SrPdH3 in Pm-3m, temperature: 300 by PET-MAD, anharmonic (SCPH), on a structure that the potential relaxed and DFT didn't → static ω_min in the supercell (SCPH, ML potential, T = 300 K) -342 1/cm, static-limit frequency of the lowest-lying mode that doubles the unit cell, from SCPH at 300 K with a machine-learned force field -342 1/cm, anharmonicity score σ^A with quantum zero-point fluctuations at 300 K from SCPH using an MLIP 0.73, degree of anharmonicity σ at 300 K from SCPH with a machine-learning interatomic potential, neglecting zero-point vibrations 0.65
tetragonal Rb₂LiScSb₂ in P-4m2, temperature: 300 by PET-MAD, anharmonic (SCPH), on a structure that the potential relaxed and DFT didn't → static ω_min in the supercell (SCPH, ML potential, T = 300 K) 24 1/cm, static-limit frequency of the lowest-lying mode that doubles the unit cell, from SCPH at 300 K with a machine-learned force field 24 1/cm, static frequency of the lowest-lying zone-centre optic mode, provided it is polar, at 300 K by SCPH with a machine-learning interatomic potential 62 1/cm, degree of anharmonicity σ at 300 K from SCPH with a machine-learning potential 0.22, vibrational contribution to the free energy at 300 K by SCPH with a machine-learned force field (MLFF) -47.1 meV atom⁻¹, lowest temperature of dynamical stability from SCPH with an MLIP 0.0 K
rhombohedral RbSbTe₂ in R-3m, temperature: 300 by PET-OMAD, anharmonic (SCPH), on a structure that the potential relaxed and DFT didn't → static ω_min in the supercell (SCPH, ML potential, T = 300 K) 24 1/cm, static-limit frequency of the lowest-lying mode that doubles the unit cell, from SCPH at 300 K with a machine-learned force field 24 1/cm, static frequency of the lowest-lying zone-centre optic mode, provided it is polar, at 300 K by SCPH with a machine-learning interatomic potential 53 1/cm, degree of anharmonicity σ at 300 K from SCPH with a machine-learning potential 0.35, vibrational contribution to the free energy at 300 K by SCPH with a machine-learned force field (MLFF) -81.8 meV atom⁻¹, lowest temperature of dynamical stability from SCPH with an MLIP 0.0 K
rhombohedral Mg₃SiTe in R3m, temperature: 300 by PET-MAD, anharmonic (SCPH), on a structure that the potential relaxed and DFT didn't → static ω_min in the supercell (SCPH, ML potential, T = 300 K) 29 1/cm, static-limit frequency of the lowest-lying mode that doubles the unit cell, from SCPH at 300 K with a machine-learned force field 29 1/cm, static frequency of the lowest-lying zone-centre optic mode, provided it is polar, at 300 K by SCPH with a machine-learning interatomic potential 72 1/cm, anharmonicity score σ^A with quantum zero-point fluctuations at 300 K from SCPH using an MLIP 0.24, vibrational contribution to the free energy at 300 K by SCPH with a machine-learned force field (MLFF) -8.7 meV atom⁻¹, lowest temperature of dynamical stability from SCPH with an MLIP 0.0 K
AgPrCl4 in P3, temperature: 300 by PET-OMat, anharmonic (SCPH), on a structure that the potential relaxed and DFT didn't → static ω_min in the supercell (SCPH, ML potential, T = 300 K) -20 1/cm, static-limit frequency of the lowest-lying mode that doubles the unit cell, from SCPH at 300 K with a machine-learned force field -20 1/cm, static frequency of the lowest-lying zone-centre optic mode, provided it is polar, at 300 K by SCPH with a machine-learning interatomic potential -17 1/cm, anharmonicity score σ^A with quantum zero-point fluctuations at 300 K from SCPH using an MLIP 0.42, degree of anharmonicity σ at 300 K from SCPH with a machine-learning interatomic potential, neglecting zero-point vibrations 0.43
orthorhombic NaInSnO₄ in Imma, temperature: 300 by PET-MAD, anharmonic (SCPH), on a structure that the potential relaxed and DFT didn't → static ω_min in the supercell (SCPH, ML potential, T = 300 K) 55 1/cm, static-limit frequency of the lowest-lying mode that doubles the unit cell, from SCPH at 300 K with a machine-learned force field 55 1/cm, static frequency of the lowest-lying zone-centre optic mode, provided it is polar, at 300 K by SCPH with a machine-learning interatomic potential 84 1/cm, degree of anharmonicity σ at 300 K from SCPH with a machine-learning potential 0.22, vibrational contribution to the free energy at 300 K by SCPH with a machine-learned force field (MLFF) 35.9 meV atom⁻¹, lowest temperature of dynamical stability from SCPH with an MLIP 0.0 K